Simulation summary

crystal & symmetry & method & result \\
\hline
tetragonal Pd$_{2}$ErSi$_{2}$ & No. 139 & DFT-r2SCAN & cell volume 167.2 Å³; number of atoms in the cell 10 \\
intermetallic FeZnAl$_{2}$ & P4/mmm & DFT-r2SCAN & cell volume (4 atoms) 52.80 Å³ \\
orthorhombic BaSi$_{2}$ & - & PET-OMat-S (machine-learned potential) & cell volume 713.6 Å³; number of atoms in the cell 24; volume per atom 29.73 Å³ \\
KTaS$_{3}$ (potassium tantalum sulfide) & P6$_{3}$mc & DFT-r2SCAN & cell volume (Z = 2) 257.2 Å³ \\
intermetallic BaAg$_{3}$Pb & I4mm & WC & cell volume 262.8 Å³; number of atoms in the cell 10 \\
YNbSi$_{4}$ (yttrium niobium silicide) & I4/mmm & DFT-PBE & cell volume (12 atoms) 226.5 Å³; volume per atom 18.88 Å³ \\
ZrTiMo & I4mm & DFT-r2SCAN & cell volume 110.8 Å³; number of atoms in the cell 6 \\
Ca2BN2H & P21/m & DFT-r2SCAN & cell volume (Z = 2) 156.4 Å³; volume per atom 13.03 Å³ \\